Calculated properties

When W2CoB2 (Immm) is calculated with the Boltzmann equation for a metal (on r²SCAN's electron-phonon coupling, with PBEsol's spin-orbit correction), the electron λ_mfp (300 K, r2SCAN, any SOC correction applied) is 5.8 nm, the phonon contribution to the electrical resistivity at 300 K at the r2SCAN level, with any spin-orbit coupling (SOC) correction included is 20.59 μΩ-cm, the electrical resistivity of a square nanowire 8 nm wide at 300 K (r2SCAN, with any SOC correction) is 24.9 μΩ-cm, the τ_Drude (300 K, r2SCAN, SOC-corrected where applicable) is 13.6 fs, the ρ_max/ρ_min over crystal directions is 1.76 and the phonon contribution to the resistivity at T = 300 K along the best-conducting axis is 16.05 μΩ-cm.
When NiAs-type scandium monotelluride is calculated with the Boltzmann equation for a metal (on r²SCAN's electron-phonon coupling, with PBEsol's spin-orbit correction), the electron λ_mfp (300 K, r2SCAN, any SOC correction applied) is 4.8 nm, the resistivity due to electron-phonon scattering at 300 K is 43.59 μΩ-cm, the electrical resistivity of a square nanowire 8 nm wide at 300 K (r2SCAN, with any SOC correction) is 38.3 μΩ-cm, the τ_Drude (300 K, r2SCAN, SOC-corrected where applicable) is 11.5 fs, the resistivity anisotropy ρ_max/ρ_min (r2SCAN, with any spin-orbit correction) is 2.16 and the r2SCAN electron-phonon resistivity at 300 K in the lowest-resistivity direction, including any SOC correction is 27.99 μΩ-cm.